Computed values

Al5V (P6_322) by SCAN+rVV10 → unit-cell volume 179.2 Å³, number of atoms in the cell 12
tulameenite (CuFePt2) by MACE-MPA-0 (machine-learned potential) (remark: not the ground state) → cell volume V 55.99 Å³, number of atoms in the cell 4
Fe2Mn2PdPt (P2/m) by HSE06 (remark: not the ground state) → unit cell volume 88.98 Å³, number of atoms in the cell 6
Rh3Sn (Pm-3m) by PBEsol → unit cell volume 59.95 Å³, number of formula units Z 1
cesium tetrachloroaluminate (Pnma) by PET-OMat-S (machine-learned potential) → volume of the conventional unit cell 849.7 Å³, number of atoms in the cell 24, volume per atom 35.41 Å³
Cu2SbSn (P-6m2) by PBEsol → unit-cell volume (4 atoms) 74.44 Å³
B1 indium nitride by MS2 → unit cell volume 100.0 Å³, number of atoms in the cell 8, volume per atom 12.50 Å³
Zn2STe (P-4m2) by PBE → cell volume V 98.07 Å³, number of formula units Z 1
ReRuSc2 (Fm-3m) by r2SCAN → unit-cell volume (Z = 4) 267.0 Å³
WC-type molybdenum phosphide by rSCAN → unit-cell volume 28.81 Å³, number of atoms in the cell 2
Ti2SnO6 (Ima2) by r2SCAN (remark: doubtful: two programs disagree under PBEsol) → unit-cell volume 659.2 Å³, number of atoms in the cell 36, volume per atom 18.31 Å³
calcium titanate (P4mm) by r2SCAN → volume of the unit cell 58.72 Å³, number of formula units Z 1, volume per atom 11.74 Å³